DFT results

r2SCAN meta-GGA predicts that Zn₅AuNi₂Mg₂ [P4/mbm, No. 127] has an interband contribution to ε_2 at 3 eV of 14 and an interband contribution to ε_2 at 5 eV of 3.9.
r2SCAN meta-GGA gives Al₅IrY [P4/mmm, No. 123] an interband contribution to ε_2 at 0.5 eV of 29, an interband contribution to ε_2 at 0.75 eV of 26, an interband contribution to ε_2 at 1 eV of 21, an interband contribution to ε_2 at 1.25 eV of 22, an interband contribution to ε_2 at 1.5 eV of 22 and an interband contribution to ε_2 at 2 eV of 18.
r2SCAN+rVV10 gives BiSc [P6₃/mmc, No. 194] an interband contribution to ε_2 at 3 eV of 13 and an interband contribution to ε_2 at 5 eV of 9.8.
r2SCAN meta-GGA gives Ba2AlGe3 [Pmm2] an interband contribution to ε_2 at 3 eV of 10 and an interband contribution to ε_2 at 5 eV of 6.9.
r2SCAN meta-GGA gives Ga₂Ag₁₅Ba₂ [R3̄m, No. 166] an interband contribution to ε_2 at 3 eV of 4.3 and an interband contribution to ε_2 at 5 eV of 4.4.
r2SCAN meta-GGA gives ScRhIn2 [Cmcm] an interband contribution to ε_2 at 3 eV of 15 and an interband contribution to ε_2 at 5 eV of 7.2.
r2SCAN meta-GGA predicts that Zn₃NiCa₃ [C2/m, No. 12] has an interband contribution to ε_2 at 3 eV of 5.4 and an interband contribution to ε_2 at 5 eV of 2.9.
r2SCAN meta-GGA gives Al₄Pt₃TiY₂ [P4̄m2, No. 115] an interband contribution to ε_2 at 0.5 eV of 54, an interband contribution to ε_2 at 0.75 eV of 38, an interband contribution to ε_2 at 1 eV of 38, an interband contribution to ε_2 at 1.25 eV of 36, an interband contribution to ε_2 at 1.5 eV of 24 and an interband contribution to ε_2 at 2 eV of 16.
r2SCAN+rVV10 gives Rh₃Te₈ [R3̄, No. 148] an interband contribution to ε_2 at 3 eV of 22 and an interband contribution to ε_2 at 5 eV of 5.3.
r2SCAN meta-GGA gives Pt₃NiCa₂Ge₄ [P4̄m2, No. 115] an interband contribution to ε_2 at 3 eV of 6.1 and an interband contribution to ε_2 at 5 eV of 6.1.
r2SCAN meta-GGA predicts that Au₃LaGe [Cm, No. 8] has an interband contribution to ε_2 at 0.5 eV of 31, an interband contribution to ε_2 at 0.75 eV of 35, an interband contribution to ε_2 at 1 eV of 33, an interband contribution to ε_2 at 1.25 eV of 37, an interband contribution to ε_2 at 1.5 eV of 34 and an interband contribution to ε_2 at 2 eV of 14.
r2SCAN meta-GGA predicts that AuIrBa₄ [I4/mcm, No. 140] has an interband contribution to ε_2 at 3 eV of 5.7 and an interband contribution to ε_2 at 5 eV of 7.2.
r2SCAN meta-GGA predicts that PtRh₆Ni₂La₃ [R3̄m, No. 166] has an interband contribution to ε_2 at 3 eV of 16 and an interband contribution to ε_2 at 5 eV of 8.4.
r2SCAN meta-GGA predicts that TiS [Pnma, No. 62] has an interband contribution to ε_2 at 3 eV of 8.2 and an interband contribution to ε_2 at 5 eV of 6.0.
r2SCAN meta-GGA predicts that Zn₄Pd₄Mg₅ [I4/m, No. 87] has an interband contribution to ε_2 at 0.5 eV of 121, an interband contribution to ε_2 at 0.75 eV of 61, an interband contribution to ε_2 at 1 eV of 40, an interband contribution to ε_2 at 1.25 eV of 24, an interband contribution to ε_2 at 1.5 eV of 18 and an interband contribution to ε_2 at 2 eV of 9.8.
r2SCAN meta-GGA gives LaPt2ZnGa2 [P-3m1] an interband contribution to ε_2 at 3 eV of 12 and an interband contribution to ε_2 at 5 eV of 8.2.